First-principles data

orthorhombic Lu$_{3}$CP (space group Cmcm) / r²SCAN+SOC / unit cell volume: 378.4 Å³ / number of atoms in the cell: 20
triclinic PbSnGe$_{2}$Si$_{20}$ (space group P1) / PET-OMat-S (machine-learned potential) / unit cell volume (Z = 1): 525.1 Å³
CsPbI3 (space group I4/mcm) / r2SCAN / unit cell volume (20 atoms): 989.2 Å³
tetragonal Ca-Au-Al compound Ca$_{2}$Au$_{5}$Al$_{2}$ (space group P4/mmm) / SG4 / volume of the unit cell: 177.9 Å³ / number of atoms in the cell: 9 / volume per atom: 19.77 Å³
orthorhombic Ga$_{3}$Mo$_{3}$Nb$_{3}$Ti$_{2}$Sc (space group Cmm2) / HSE03 / unit cell volume: 395.9 Å³ / number of formula units Z: 2
TiPt2Al (space group Fm-3m) / HSE06 / volume of the conventional unit cell: 242.2 Å³ / number of formula units Z: 4 / volume per atom: 15.14 Å³
tetragonal La-Sn-Pb compound LaSnPb$_{2}$ (space group P4/mmm) / PET-OMAD-S (machine-learned potential) / cell volume (4 atoms): 114.2 Å³
ε-Cu3Sb (space group Pmmn) / PBEsol / unit cell volume: 115.0 Å³ / number of formula units Z: 2